First-principles data

Task: estimate the r2SCAN meta-GGA result for BiPb$_2$PdSr (I4mm).
Answer: magnetic moment 0.00 μB per formula unit

Q: What does r2SCAN+rVV10 give for Tl$_{10}$Sb$_9$Te$_{20}$ (I4/m)?
A: The net magnetic moment is 0.00 μB per formula unit.

Task: estimate the PBE+U result for Eu2Ni12P7 (P-6).
Answer: total spin moment 0.04 μB per formula unit

Task: estimate the r2SCAN meta-GGA result for Al$_2$CuLiGe$_4$N$_8$ (P1).
Answer: magnetic moment per formula unit 0.00 μB

Task: estimate the r2SCAN meta-GGA result for In$_2$Os$_2$Hf$_3$Li$_2$ (I4/mmm).
Answer: magnetic moment 0.00 μB per formula unit

Task: estimate the r2SCAN meta-GGA result for Tc$_2$ThLi$_2$O$_7$ (I4/mmm).
Answer: magnetic moment 0.00 μB per formula unit

Q: What does DFT (PBE) give for rubidium orthoborate (Rb$_3$BO$_3$) (P6$_3$/m)?
A: The net magnetic moment is 0.00 μB per formula unit.

Task: estimate the r2SCAN+U+rVV10 result for MoSc$_3$O$_6$ (R$\bar{3}$).
Answer: total magnetic moment 0.00 μB per formula unit

Q: What does DFT (PBE) give for Sr2GeSe4 (Ama2)?
A: The net moment per formula unit is 0.00 μB.

Q: What does r2SCAN+U+rVV10 give for WMn$_3$O$_6$ (R$\bar{3}$) (remark: the magnetic order is undecided)?
A: The total spin moment is 0.00 μB per formula unit.

Task: estimate the SCAN result for FeBa$_3$Sb$_2$O$_6$ (P$\bar{3}$m1) (remark: another spin order may be lower).
Answer: total spin moment 4.29 μB/formula unit

Q: What does r2SCAN+rVV10 give for SnCaRb$_2$Po$_4$ (I$\bar{4}$2m)?
A: The magnetic moment is 0.00 μB/formula unit.

Q: What does WC give for PtRhCo$_8$ (P4/m) (remark: another spin order may be lower)?
A: The net moment per formula unit is 14.70 μB.

Q: What does r2SCAN meta-GGA give for Al$_2$ZnSrS$_5$ (C222)?
A: The net moment per formula unit is 0.00 μB.

Task: estimate the r2SCAN meta-GGA result for Ni$_2$Pt$_2$Fe (R3m) (remark: another spin order may be lower).
Answer: net magnetisation per formula unit 5.21 Bohr magnetons

Task: estimate the r2SCAN+rVV10 result for BiRhMg (F$\bar{4}$3m).
Answer: total spin moment per formula unit 0.00 μB

Task: estimate the r2SCAN+rVV10 result for Os2O2Br5 (Cmmm).
Answer: total spin moment 0.00 μB per formula unit

Q: What does DFT (PBEsol) give for Ni$_5$Co$_4$Ru (P3m1) (remark: another spin order may be lower)?
A: The net magnetic moment is 9.04 μB/formula unit.

Task: estimate the r2SCAN meta-GGA result for CuGaTi2O6 (C2/m).
Answer: total spin moment 0.00 μB/formula unit

Q: What does r2SCAN meta-GGA give for WGeSi (I4mm)?
A: The net magnetic moment is 0.00 μB per formula unit.

Q: What does rev-vdW-DF2 give for GeSiBr (P-3m1)?
A: The total spin moment is 0.00 μB/formula unit.

Q: What does r2SCAN meta-GGA give for BeMoLiB$_2$ (I$\bar{4}$m2)?
A: The total magnetic moment is 0.00 μB per formula unit.

Task: estimate the r2SCAN meta-GGA result for Co$_2$CeP$_2$ (I4/mmm).
Answer: total magnetic moment 0.00 μB per formula unit

Task: estimate the mBEEF result for Al$_4$InTi$_3$N$_8$ (P3m1) (remark: another spin order may be lower).
Answer: magnetic moment 3.00 μB/formula unit